Within r2SCAN+rVV10, ZrGe2N4 (R-3m) is found to have a unit cell volume (hexagonal axes) of 251.4 Å³ and a number of formula units Z of 3. Pd2Ti3 (P4/mmm) was studied in PBEsol, where its unit cell volume equals 153.0 Å³, its number of atoms in the cell equals 10 and its volume per atom equals 15.30 Å³. Within r2SCAN, HfTi4MoN6 (C2/m) is found to have a unit cell volume (24 atoms) of 239.7 Å³. Within LDA, AlBiSb2S6 (R3m) is found to have a unit cell volume (hexagonal axes, Z = 3) of 654.6 Å³.